DFT results

Within r²SCAN, Mg14CuZn in P-6m2 is found to have an E_hull of 62 meV/atom, an atomization energy per atom of 1.81 eV atom⁻¹, a N(E_F) of 0.35 per eV per atom, an unrenormalized Sommerfeld coefficient γ_0 of 13.3 mJ/(mol K²) and a volumetric mass density of 2.34 g/cm3.
When CaCN2 (R-3m) is measured, the heat capacity is 83.24 J/(mol K) (298.15 K). Within r²SCAN, CaCN2 in R-3m, no. 166 is found to have an isochoric molar heat capacity at 50 K of 8.8 J/(mol K), an isochoric molar heat capacity at 100 K of 30.0 J/(mol K), an isochoric molar heat capacity at 200 K of 55.6 J/(mol K), an isochoric molar heat capacity at 298 K of 67.6 J/(mol K), an isochoric molar heat capacity at 600 K of 83.2 J/(mol K) and an isochoric molar heat capacity at 1000 K of 91.6 J/(mol K).
Within r²SCAN+rVV10, quasi-harmonic to first order, at constant pressure, with the electrons' part, if any, Sb3Te2 in R-3m is found to have a r2SCAN isobaric heat capacity at 300 K of 127.0 J/(mol K).
the sodium tin bromide NaSn5Br12 in C2/m, no. 12 was studied in r²SCAN+rVV10, where its E_hull equals 71 meV/atom, its atomization energy per atom equals 2.87 eV atom⁻¹, its N(E_F) equals 0.45 per eV per atom, its unrenormalized Sommerfeld coefficient γ_0 equals 18.9 mJ/(mol K²), its volumetric mass density equals 4.45 g/cm3 and its formation energy with SOC equals -0.850 eV atom⁻¹.
Within r²SCAN, Ag7Zn3Al2 intermetallic in P-1, no. 2 is found to have an E_hull of 67 meV/atom, an atomization energy per atom of 2.63 eV atom⁻¹, a N(E_F) of 0.24 per eV per atom, an unrenormalized Sommerfeld coefficient γ_0 of 6.8 mJ/(mol K²) and a volumetric mass density of 8.35 g/cm3.
ZrCuAgZn intermetallic in F-43m, no. 216 was studied in r²SCAN, where its E_hull equals 68 meV/atom, its atomization energy per atom equals 3.63 eV atom⁻¹, its N(E_F) equals 0.37 per eV per atom, its unrenormalized Sommerfeld coefficient γ_0 equals 3.48 mJ/(mol K²) and its volumetric mass density equals 8.55 g/cm3.
ZrAlFe3Co intermetallic in R3m, no. 160 was studied in PBEsol+DMFT (remark: not the ground state), where its electronic specific heat coefficient equals 45.984 mJ/(mol K²).
Within r²SCAN, MgRuZn4 intermetallic in Immm, no. 71 is found to have an E_hull of 44 meV/atom, an atomization energy per atom of 2.47 eV atom⁻¹, a N(E_F) of 0.33 per eV per atom, an unrenormalized Sommerfeld coefficient γ_0 of 4.68 mJ/(mol K²) and a volumetric mass density of 7.54 g/cm3.
Within r²SCAN, Sr3Pd16O32 in P-1 is found to have an E_hull of 15 meV/atom, an atomization energy per atom of 3.99 eV atom⁻¹, a N(E_F) of 0.28 per eV per atom, an unrenormalized Sommerfeld coefficient γ_0 of 33.1 mJ/(mol K²) and a volumetric mass density of 6.73 g/cm3.
wurtzite-derived Mg2SbN3 was studied in r²SCAN, where its lowest optical phonon frequency at Γ (imaginary shown as negative) equals 139.3 cm⁻¹, its mean coefficient of linear thermal expansion at T = 300 K equals 4.899 ppm/K, its average Grüneisen parameter at 300 K equals 0.848, its heat capacity C_p at 300 K equals 107.82 J/(mol K) and its entropy S at T = 298.15 K equals 94.38 J/(mol K).
the tantalum chromium phosphide TaCrP in P4/nmm, no. 129 was studied in r²SCAN, where its E_hull equals 66 meV/atom, its atomization energy per atom equals 5.57 eV atom⁻¹, its N(E_F) equals 0.39 per eV per atom, its unrenormalized Sommerfeld coefficient γ_0 equals 2.73 mJ/(mol K²), its volumetric mass density equals 10.84 g/cm3 and its formation energy with SOC equals -0.623 eV atom⁻¹.
LiBaPt2Sn2 intermetallic in P-3m1, no. 164 was studied in r²SCAN, where its E_hull equals 7 meV/atom, its atomization energy per atom equals 4.41 eV atom⁻¹, its N(E_F) equals 0.52 per eV per atom, its unrenormalized Sommerfeld coefficient γ_0 equals 7.38 mJ/(mol K²), its volumetric mass density equals 8.97 g/cm3 and its formation energy with SOC equals -0.799 eV atom⁻¹.
Within r²SCAN, amorphous W0.56B0.1N0.34 (remark: a learned potential made the glass) is found to have a N(E_F) of 0.38 per eV per atom and a γ_band of 1.06 ×10⁻⁴ k_B/K per atom.
Within r²SCAN, RhAuIn2 in P4/mmm is found to have an E_hull of 104 meV/atom, an atomization energy per atom of 3.71 eV atom⁻¹, a N(E_F) of 0.47 per eV per atom, an unrenormalized Sommerfeld coefficient γ_0 of 4.44 mJ/(mol K²), a volumetric mass density of 12.15 g/cm3 and a formation energy with SOC of -0.293 eV atom⁻¹.
ordered Sc0.5In0.5N in Pna2_1, no. 33 was studied in r²SCAN, harmonic, where its vibrational contribution to the entropy at 298 K using the r²SCAN functional equals 39.4 J/(mol K), its maximum Γ-point phonon frequency ω_max (r²SCAN, no non-analytic term correction) equals 617 cm⁻¹, its largest imaginary phonon frequency (r2SCAN, given as negative, 0 if none) equals 0 cm⁻¹, its lowest zone-center optical phonon frequency from r2SCAN (imaginary modes shown as negative) equals 97 cm⁻¹, its phonon DOS centroid (r2SCAN) equals 357 cm⁻¹ and its zero-point energy E_ZP from r2SCAN phonons equals 66.3 meV/atom.
Within r²SCAN, Sc3Mg2Al intermetallic in P-3m1, no. 164 is found to have an E_hull of 12 meV/atom, an atomization energy per atom of 3.38 eV atom⁻¹, a N(E_F) of 0.86 per eV per atom, an unrenormalized Sommerfeld coefficient γ_0 of 12.18 mJ/(mol K²) and a volumetric mass density of 2.69 g/cm3.
the cesium lutetium copper telluride CsLuCuTe3 in P2_1/m, no. 11 was studied in r²SCAN+rVV10, where its E_hull equals 26 meV/atom, its atomization energy per atom equals 3.89 eV atom⁻¹, its N(E_F) equals 0.40 per eV per atom, its unrenormalized Sommerfeld coefficient γ_0 equals 5.58 mJ/(mol K²), its volumetric mass density equals 6.06 g/cm3 and its formation energy with SOC equals -1.056 eV atom⁻¹.
Ca12Zn6In intermetallic in Im-3, no. 204 was studied in r²SCAN, where its E_hull equals 21 meV/atom, its atomization energy per atom equals 2.13 eV atom⁻¹, its N(E_F) equals 0.47 per eV per atom, its unrenormalized Sommerfeld coefficient γ_0 equals 21.1 mJ/(mol K²) and its volumetric mass density equals 2.86 g/cm3.
Within r²SCAN, MgZn2Al intermetallic in Cmcm, no. 63 is found to have an E_hull of 99 meV/atom, an atomization energy per atom of 2.09 eV atom⁻¹, a N(E_F) of 0.18 per eV per atom, an unrenormalized Sommerfeld coefficient γ_0 of 1.72 mJ/(mol K²) and a volumetric mass density of 4.43 g/cm3.
Ba2AsTe5 in Cm, no. 8 was studied in r²SCAN+rVV10, where its E_hull equals 102 meV/atom, its atomization energy per atom equals 3.48 eV atom⁻¹, its N(E_F) equals 0.28 per eV per atom, its unrenormalized Sommerfeld coefficient γ_0 equals 5.20 mJ/(mol K²), its volumetric mass density equals 5.61 g/cm3 and its formation energy with SOC equals -0.976 eV atom⁻¹.
the nickel palladium selenide NiPdSe in Pnma, no. 62 was studied in r²SCAN, where its E_hull equals 71 meV/atom, its atomization energy per atom equals 3.95 eV atom⁻¹, its N(E_F) equals 0.56 per eV per atom, its unrenormalized Sommerfeld coefficient γ_0 equals 3.96 mJ/(mol K²) and its volumetric mass density equals 9.18 g/cm3.
Within r²SCAN, Ba6Ca3Mg intermetallic in P2_1/m, no. 11 is found to have an E_hull of 12 meV/atom, an atomization energy per atom of 2.03 eV atom⁻¹, a N(E_F) of 0.67 per eV per atom, an unrenormalized Sommerfeld coefficient γ_0 of 15.7 mJ/(mol K²) and a volumetric mass density of 2.98 g/cm3.
Within PBEsol+DMFT, ScRhCoIn intermetallic in F-43m, no. 216 is found to have an electronic specific heat coefficient of 2.260 mJ/(mol K²).
Er3Cu4Sn4 intermetallic in Immm, no. 71 was studied in r²SCAN (remark: 4f levels left out), where its E_hull equals 18 meV/atom, its N(E_F) equals 0.19 per eV per atom, its unrenormalized Sommerfeld coefficient γ_0 equals 5.0 mJ/(mol K²), its volumetric mass density equals 9.25 g/cm3 and its formation energy with SOC equals -0.541 eV atom⁻¹.
Within r²SCAN, the barium silver americium sulfide Ba2Ag5AmS6 in C2/m, no. 12 is found to have an E_hull of 0.0 meV/atom, an atomization energy per atom of 3.91 eV atom⁻¹, a N(E_F) of 0.15 per eV per atom, an unrenormalized Sommerfeld coefficient γ_0 of 4.9 mJ/(mol K²), a volumetric mass density of 6.29 g/cm3 and a formation energy with SOC of -1.175 eV atom⁻¹.
the scandium silver sulfide Sc2AgS in Cmcm, no. 63 was studied in r²SCAN, where its E_hull equals 45 meV/atom, its atomization energy per atom equals 4.62 eV atom⁻¹, its N(E_F) equals 0.51 per eV per atom, its unrenormalized Sommerfeld coefficient γ_0 equals 4.80 mJ/(mol K²) and its volumetric mass density equals 4.94 g/cm3.
Within PBEsol+DMFT, the hafnium zirconium vanadium selenide HfZrVSe6 in R3, no. 146 is found to have an electronic specific heat coefficient of 52.695 mJ/(mol K²).
Within r²SCAN, MgCuGa2 intermetallic in Cmcm, no. 63 is found to have an E_hull of 0.0 meV/atom, an atomization energy per atom of 3.01 eV atom⁻¹, a N(E_F) of 0.19 per eV per atom, an unrenormalized Sommerfeld coefficient γ_0 of 1.80 mJ/(mol K²) and a volumetric mass density of 5.93 g/cm3.
NiSiGe in P4/mmm, no. 123 was studied in PBEsol+DMFT, where its electronic specific heat coefficient equals 2.589 mJ/(mol K²).
Within r²SCAN+rVV10, Co2IrNb4Se12 in C2/m is found to have an E_hull of 42 meV/atom, an atomization energy per atom of 4.81 eV atom⁻¹, a N(E_F) of 0.20 per eV per atom, an unrenormalized Sommerfeld coefficient γ_0 of 9.1 mJ/(mol K²), a volumetric mass density of 6.74 g/cm3 and a formation energy with SOC of -0.756 eV atom⁻¹.
CuNiCo6Al4 intermetallic in I4/mmm, no. 139 was studied in PBEsol+DMFT, where its electronic specific heat coefficient equals 79.18 mJ/(mol K²).
Ba8RhAu2Ga in Cmmm was studied in r²SCAN, where its E_hull equals 60 meV/atom, its atomization energy per atom equals 3.01 eV atom⁻¹, its N(E_F) equals 0.82 per eV per atom, its unrenormalized Sommerfeld coefficient γ_0 equals 23.2 mJ/(mol K²), its volumetric mass density equals 4.80 g/cm3 and its formation energy with SOC equals -0.392 eV atom⁻¹.